Computed values

When the Sr-Pd-Ga compound Sr<sub>3</sub>Pd<sub>3</sub>Ga<sub>2</sub> [Cmcm] is calculated with DFT (r2SCAN), the interband ε2 (0.5 eV) is 83, the interband ε2 (0.75 eV) is 46, the interband ε2 (1 eV) is 36, the interband ε2 (1.25 eV) is 27, the interband ε2 (1.5 eV) is 20 and the interband ε2 (2 eV) is 12. We ran DFT (r2SCAN) on Mn2Cu4InSn [R-3m] and found that its interband ε2 (3 eV) is 14 and its interband ε2 (5 eV) is 8.5.